Calculated properties

Task: estimate the r²SCAN result for LiPd₂Al₄ (space group #166).
Answer: density 5.08 g/cm³, energy above competing phases -3 meV/atom, cohesive energy 4.12 eV/atom and states at Fermi level 0.29 per eV per atom

Task: estimate the GGA-PBE result for Nb2Ru5SnB2 (space group P4/mbm).
Answer: density 10.16 g/cm³, energy above competing phases -34 meV/atom, cohesive energy 6.76 eV/atom and states at Fermi level 0.36 per eV per atom

Q: What does r²SCAN give for BaHgSi (space group P63/mmc)?
A: The volume is 29.4 Å³/atom.

Q: What does GGA-PBEsol give for β-NiAl (external pressure of 5 GPa) (remark: without LO-TO splitting)?
A: The highest zone-center phonon is 321 cm-1.

Task: estimate the SevenNet-l3i5 (machine-learned potential) result for ordered Ta₀.₅Nb₀.₅C (space group #187).
Answer: bulk modulus 296 GPa

Task: estimate the GGA-PBE result for PtGaAl (space group #216) (wavelength: 800, thickness: 10).
Answer: chroma C* 45, share of sunlight that a flat surface absorbs 24 %, share of daylight that a film 10 nm thick passes 59 % and width of the hyperbolic range of photon energy 0.00 eV

Q: What does r²SCAN give for RbBe2F5 (space group C2)?
A: The density is 2.93 g/cm³, the energy above competing phases is -10 meV/atom and the cohesive energy is 5.03 eV/atom.

Q: What does r²SCAN give for Mn5Co4B3 (space group Amm2)?
A: The largest atomic moment is 3.58 μB, the magnetisation is 2.05 T, the size of the spin polarisation at Fermi level is 10 % and the lead of parallel spins over the best other order is 9 meV per magnetic atom.

Task: estimate the DFT-LDA result for L12 ScAl₃ ((110)-plane biaxial strain: -1.5%).
Answer: volume 16.1 Å³/atom

Q: What does r²SCAN give for MnAl2Te4 (space group I-42m)?
A: The volume is 31.9 Å³/atom.

Q: What does PET-OMat-S+D3(BJ) (machine-learned potential) give for a 2D sheet of MoSTe (bilayer, 0° twist, Te atop S)?
A: The binding energy of the two layers is 0.393 J/m².

Q: What does r²SCAN+rVV10 give for LiTl₂Cl₃ (space group #63)?
A: The density is 5.58 g/cm³, the energy above competing phases is 19 meV/atom and the cohesive energy is 3.21 eV/atom.

Q: What does r²SCAN+U+rVV10 give for KYCo₂O₅ (space group #123)?
A: The density is 5.01 g/cm³.

Task: estimate the r²SCAN result for Na₃MnPO (space group #129).
Answer: density 2.82 g/cm³, energy above competing phases 94 meV/atom and cohesive energy 3.08 eV/atom

Task: estimate the GGA-PBE result for RhPd₃Pt₂Si₃ (space group #38).
Answer: volume 14.6 Å³/atom

Q: What does derived from perturbation theory for the dielectric response (r²SCAN) give for Li2BrO2(ClO2) (space group Cm)?
A: The birefringence within the layers is 0.316.

Q: What does DFT-LDA give for lonsdaleite Ge (relaxed from the hexagonal diamond structure)?
A: The calculated band gap is 0.00 eV.

Task: estimate the r²SCAN result for BaRhIn₃ (space group #221).
Answer: magnetic moment 0.00 μB/atom

Q: What does PET-OMAD-S (machine-learned potential) give for C54 TiSi2 (space group Fddd) (at 12 GPa) (remark: without LO-TO splitting)?
A: The highest zone-center phonon is 480 cm-1.

Q: What does HSE06, on the structure from r²SCAN, of the electrons alone, at long wavelengths give for RbNaHfO₃ (space group #63)?
A: The refractive index in HSE06 is 1.681 and the birefringence in HSE06 is 0.115.

Task: estimate the r²SCAN result for Pt8B (space group Fm-3m).
Answer: density 19.80 g/cm³, cohesive energy 5.78 eV/atom and states at Fermi level 1.07 per eV per atom

Task: estimate the r²SCAN+D3(BJ) result for a 2D sheet of AgBiPCl (space group #160) (3-layer stack) (remark: doubtful).
Answer: work function 3.50 eV

Task: estimate the r²SCANh result for In₂TiO₅ (space group #62).
Answer: volume 11.8 Å³/atom

Q: What does r²SCAN give for La₃CuSnS₇ (space group #173)?
A: The formation energy is -1.79 eV/atom.